Calculated properties

| Crystal | Symmetry | Theory | Remark | Result |
|---|---|---|---|---|
| barium orthothiosilicate | P2$_1$/m | r2SCAN meta-GGA | - | cell volume V (14 atoms) 382.8 Å³ |
| BaEuZn$_2$O$_2$Se$_2$ | P3m1 | r2SCAN meta-GGA | - | cell volume V 172.2 Å³; number of formula units Z 1 |
| KOs$_2$O$_6$ | Fd$\bar{3}$m | vdW-DF-cx | - | unit cell volume 1036 Å³; number of formula units Z 8 |
| dimanganese phosphide | I4/mcm | DFT (PBEsol) | - | unit cell volume (Z = 4) 127.6 Å³ |
| Cd2SSe | P3m1 | DFT (PBEsol) | doubtful | cell volume 105.9 Å³; number of formula units Z 1; volume per atom 26.49 Å³ |
| Sc$_3$Pd$_2$AlGa$_3$ | P$\bar{6}$ | DFT (PBEsol) | - | cell volume V (9 atoms) 153.8 Å³; volume per atom 17.09 Å³ |
| orthorhombic URe$_2$ | - | DFT (PBE) | - | volume of the conventional unit cell (24 atoms) 435.1 Å³ |
| SrBe2As2 | P-3m1 | r2SCAN+rVV10 | - | volume of the unit cell 94.70 Å³; number of formula units Z 1 |
| Cs$_2$TlMgBr$_6$ | Fm$\bar{3}$m | r2SCAN+rVV10 | - | unit cell volume 1370 Å³; number of atoms in the cell 40; volume per atom 34.24 Å³ |
| BaNaSeF | P4/nmm | DFT (PBEsol) | - | cell volume V 188.5 Å³; number of formula units Z 2; volume per atom 23.56 Å³ |
| Na$_3$B$_2$Cl$_9$ | P$\bar{1}$ | r2SCAN+rVV10 | - | unit cell volume 686.6 Å³; number of formula units Z 2 |
| CaMg$_2$Te$_3$ | P6$_3$/mmc | r2SCAN meta-GGA | - | conventional cell volume (12 atoms) 339.1 Å³ |
| CdGa$_2$HfO$_6$ | P$\bar{3}$m1 | HSE06 hybrid DFT | - | cell volume (Z = 1) 117.7 Å³ |
| Be$_3$Si$_4$CN$_6$ | R3 | r2SCAN meta-GGA | - | unit cell volume (hexagonal axes) 362.9 Å³; number of atoms in the cell 42 |
| Ca$_2$YSe$_3$ | P$\bar{3}$m1 | DFT (PBEsol) | - | unit cell volume 145.5 Å³; number of formula units Z 1 |
| BaZrGe$_2$ | Pmn2$_1$ | DFT-LDA | - | unit-cell volume (Z = 2) 184.7 Å³ |
| GaAlAsP | R3m | r2SCAN meta-GGA | - | cell volume (hexagonal axes) 258.7 Å³; number of formula units Z 3 |
| Tl2Te5 | I4/m | r2SCAN+D4 | - | unit cell volume (14 atoms) 497.5 Å³ |
| Rb$_2$SrTaO$_3$N | Pc | r2SCAN+rVV10 | - | cell volume V 273.3 Å³; number of atoms in the cell 16; volume per atom 17.08 Å³ |
| BaCa3Zn4Ge4 | C2/m | vdW-DF2 | - | unit cell volume 615.5 Å³; number of atoms in the cell 24 |
| MgTiIrZn | F$\bar{4}$3m | optB88-vdW | - | unit cell volume (16 atoms) 245.3 Å³ |
| CsZn₂I₅ | No. 5 | PET-OMat-S (machine-learned potential) | - | conventional cell volume (16 atoms) 740.5 Å³; volume per atom 46.28 Å³ |
| niobium diboride | I4$_1$/amd | MACE-MPA-0 (machine-learned potential) | - | unit cell volume (12 atoms) 112.6 Å³ |
| Zr$_3$Sn | Pm$\bar{3}$m | DFT (PBEsol) | - | cell volume (Z = 1) 85.92 Å³ |